TaCoTe2 (space group P3m1)
functional: r2SCAN+rVV10
constant-volume heat capacity at 50 K: 31.6 J/(mol K)
constant-volume heat capacity at 100 K: 65.6 J/(mol K)
constant-volume heat capacity at 200 K: 88.4 J/(mol K)
constant-volume heat capacity at 298 K: 94.4 J/(mol K)
constant-volume heat capacity at 600 K: 98.4 J/(mol K)
constant-volume heat capacity at 1000 K: 99.2 J/(mol K)

Pd5Ni4 (space group Immm)
functional: r2SCAN meta-GGA
E_above_hull: 30 meV per atom
energy of cohesion: 4.33 eV/atom
density of states at the Fermi level: 0.96 per eV per atom
band value of the electronic specific heat coefficient: 20.25 mJ/(mol K²)
theoretical density: 10.66 g/cm³

HfZrCuZn (space group F-43m)
functional: r2SCAN meta-GGA
E_above_hull: 89 meV per atom
energy of cohesion: 4.52 eV/atom
density of states at the Fermi level: 0.80 per eV per atom
band value of the electronic specific heat coefficient: 7.52 mJ/(mol K²)
theoretical density: 9.40 g/cm³
E_form (SOC): -0.161 eV/atom

Ru4TaZr5 (space group P4/mmm)
functional: r2SCAN meta-GGA
E_above_hull: 39 meV per atom
energy of cohesion: 6.70 eV/atom
density of states at the Fermi level: 0.43 per eV per atom
band value of the electronic specific heat coefficient: 10.0 mJ/(mol K²)
theoretical density: 9.64 g/cm³
E_form (SOC): -0.545 eV/atom

La8Rh3Ir (space group Cm)
functional: r2SCAN meta-GGA
E_above_hull: 48 meV per atom
energy of cohesion: 5.16 eV/atom
density of states at the Fermi level: 0.93 per eV per atom
band value of the electronic specific heat coefficient: 26.4 mJ/(mol K²)
theoretical density: 7.02 g/cm³
E_form (SOC): -0.579 eV/atom

Sr2SSe (space group R-3m)
functional: PET-OMAD-S (machine-learned potential)
entropy at 298.15 K: 151.00 J/(mol K)

Ag3Sn with gold occupying 4 out of 18 silver sites and zinc occupying 1 out of 6 tin sites
functional: r2SCAN meta-GGA
reaction volume change ΔV/V0 (elements → compound): -4.68 %
ΔHf: -0.0438 eV/atom
reaction energy for formation from competing phases: 0.033 eV/atom

Ru2Nb (space group Fd-3m)
functional: PBEsol+DMFT
Sommerfeld constant: 9.537 mJ/(mol K²)

PbMnO4B (space group Pnma)
functional: r2SCAN+U
constant-volume heat capacity at 50 K: 25.9 J/(mol K)
constant-volume heat capacity at 100 K: 56.0 J/(mol K)
constant-volume heat capacity at 200 K: 96.6 J/(mol K)
constant-volume heat capacity at 298 K: 121.1 J/(mol K)
constant-volume heat capacity at 600 K: 153.3 J/(mol K)
constant-volume heat capacity at 1000 K: 165.9 J/(mol K)

CuBa2As2 (space group C2/m)
functional: r2SCAN+rVV10
E_above_hull: 28 meV per atom
energy of cohesion: 3.98 eV/atom
density of states at the Fermi level: 0.012 per eV per atom
band value of the electronic specific heat coefficient: 0.15 mJ/(mol K²)
theoretical density: 5.84 g/cm³

Ni5Ga3Sn2 (space group Cmcm)
functional: r2SCAN meta-GGA
E_above_hull: 25 meV per atom
energy of cohesion: 4.13 eV/atom
density of states at the Fermi level: 0.39 per eV per atom
band value of the electronic specific heat coefficient: 9.1 mJ/(mol K²)
theoretical density: 8.72 g/cm³
E_form (SOC): -0.303 eV/atom

PdGeS3 (space group C2/m)
functional: r2SCAN+rVV10
constant-volume heat capacity at 50 K: 27.5 J/(mol K)
constant-volume heat capacity at 100 K: 58.5 J/(mol K)
constant-volume heat capacity at 200 K: 95.5 J/(mol K)
constant-volume heat capacity at 298 K: 109.5 J/(mol K)
constant-volume heat capacity at 600 K: 120.5 J/(mol K)
constant-volume heat capacity at 1000 K: 123.0 J/(mol K)